According to r2SCAN, amorphous cobalt-iron-niobium-phosphorus (37 at.% Co, 30 at.% Fe, 11 at.% Nb and 22 at.% P) (remark: a learned potential made the glass) has a phonon entropy S_ph (T = 300 K) of 3.45 k_B per atom and a ZPE of 39.9 meV per atom.

According to r2SCAN+rVV10, amorphous (Sn0.71Si0.29)O2 (remark: a learned potential made the glass) has a phonon entropy S_ph (T = 300 K) of 2.20 k_B per atom and a ZPE of 78.9 meV per atom.

At the r2SCAN level, amorphous iron-titanium-boron (62 at.% Fe, 12 at.% Ti and 26 at.% B) (remark: a learned potential made the glass) shows a phonon entropy S_ph (T = 300 K) of 2.83 k_B per atom and a ZPE of 53.1 meV per atom.

According to r2SCAN+rVV10, amorphous Si93Al7 oxynitride with 48% N (remark: a learned potential made the glass) has a phonon entropy S_ph (T = 300 K) of 1.41 k_B per atom and a ZPE of 107 meV per atom.

At the r2SCAN level, amorphous cobalt-manganese-boron (58 at.% Co, 9 at.% Mn and 33 at.% B) (remark: a learned potential made the glass) shows a phonon entropy S_ph (T = 300 K) of 2.60 k_B per atom and a ZPE of 57.7 meV per atom.

At the r2SCAN+rVV10 level, amorphous SiN0.124 (mass density 2.247 g cm⁻³) (remark: a learned potential made the glass) shows a phonon entropy S_ph (T = 300 K) of 2.32 k_B per atom and a ZPE of 64.9 meV per atom.

At the r2SCAN+rVV10 level, amorphous germanium-tellurium-selenium (50 at.% Ge, 23 at.% Te and 27 at.% Se) (remark: a learned potential made the glass) shows a phonon entropy S_ph (T = 300 K) of 5.12 k_B per atom and a ZPE of 23.8 meV per atom.

At the r2SCAN+rVV10 level, amorphous Ta-Si-O (cation ratio Ta:Si = 55:45) (remark: a learned potential made the glass) shows a phonon entropy S_ph (T = 300 K) of 2.13 k_B per atom and a ZPE of 85.6 meV per atom.